DFT results

Within r2SCAN+rVV10, Cu3CsS2 in P-3m1, trigonal is found to have a net moment of 0.00 μB/formula unit.

Ho3Cu4Ge4 in Immm was studied in r²SCAN (remark: 4f moments left out), where its total magnetic moment equals 0.00 μB/formula unit.

CsPbSb in Imm2 was studied in GGA-PBEsol, where its total magnetic moment equals 0.00 μB per formula unit.

TaVSe4 in Cmmm, orthorhombic was studied in GGA-PBE (remark: another spin order may be lower), where its total magnetic moment equals 1.74 μB per formula unit.

MgMn in Pm-3m, cubic was studied in DFT-LDA (remark: not the ground state), where its net moment per formula unit equals 3.20 μB.

Pt3NaSi2 in Imma, orthorhombic was studied in r²SCAN, where its magnetic moment equals 0.00 μB/formula unit.

Within r²SCAN, InDy2Ge2 in P4/mbm, tetragonal (remark: 4f moments left out) is found to have a total magnetization of 0.00 μB per formula unit.

Within r2SCAN+U, Fe4Ni3Li4O11 in Imm2, orthorhombic is found to have a net moment per formula unit of 0.00 μB.

NbN in I4/m, tetragonal was studied in r²SCAN, where its total magnetic moment per formula unit equals 0.00 Bohr magnetons.

Within HSE, MnMoCl5 in C2/c, monoclinic (remark: another spin order may be lower) is found to have a total magnetic moment per formula unit of 2.00 μB.

Within r²SCAN, Ag2LaF9 in P4/nbm, tetragonal is found to have a magnetic moment per formula unit of 0.00 μB.

Within r²SCAN, V7Ta3Si6 in P-62m, hexagonal is found to have a total spin moment of 3.17 μB per formula unit.

Within r2SCAN+rVV10, LaKCs2Cl6 in Fm-3m, cubic is found to have a magnetic moment of 0.00 μB/formula unit.

Within LDA (VWN), Co6IrMo in P4/mmm, tetragonal (remark: another spin order may be lower) is found to have a total magnetic moment per formula unit of 3.61 μB.

MnP-type PtSi was studied in revTPSS, where its net magnetic moment equals 0.00 μB/formula unit.

Within r²SCAN, BeWB2 in Cmcm, orthorhombic is found to have a total magnetization of 0.00 μB per formula unit.

AgNiCa2 in Pmma, orthorhombic was studied in r²SCAN, where its total spin moment equals 0.00 μB per formula unit.

Within r²SCAN, Th2TcOs in Fm-3m is found to have a total magnetic moment of 0.00 μB per formula unit.

RuMgErH6 in F-43m, cubic was studied in r²SCAN (remark: 4f moments left out), where its total magnetic moment equals 0.00 μB/formula unit.

TiGeO2 in Pmm2 was studied in r2SCAN+U, where its total magnetization equals 0.00 μB per formula unit.

BaGdZn3GaO7 in P63mc was studied in r²SCAN, where its total magnetic moment equals 7.00 μB/formula unit.

Ga4GeAs2Te in I-42m, tetragonal was studied in r2SCAN+rVV10, where its magnetic moment equals 0.00 μB/formula unit.

KVFeAs2 in I-4m2 was studied in r²SCAN (remark: the magnetic order is undecided), where its total spin moment equals 2.0 μB/formula unit.

IrGaPtTeS2 in P21, monoclinic was studied in HSE, where its magnetic moment equals 0.00 μB/formula unit.

Within r²SCAN, InTlS2-III is found to have a total magnetic moment per formula unit of 0.00 μB.

Li3NbSiN4 in I-4 was studied in r²SCAN, where its net moment equals 0.00 μB/formula unit.

Cu3AgCo in Imm2, orthorhombic was studied in GGA-PBEsol (remark: another spin order may be lower), where its total spin moment equals 1.55 μB/formula unit.

KSiH3 in R3m, rhombohedral was studied in r²SCAN, where its total magnetic moment equals 0.00 μB/formula unit.

Within r2SCAN+U, Cs7Co2O10 in Cm, monoclinic is found to have a magnetic moment of 0.00 μB/formula unit.

Ba2CuO2F2 in I4/mmm was studied in r²SCAN, where its net magnetic moment equals 0.00 μB per formula unit.

Within GGA-PBE, Ni2FeMoP2 in Amm2, orthorhombic (remark: another spin order may be lower) is found to have a total magnetic moment of 1.94 μB/formula unit.

B2 RhFe in Pm-3m, cubic was studied in r2SCAN+rVV10, where its net magnetic moment equals 4.41 μB/formula unit.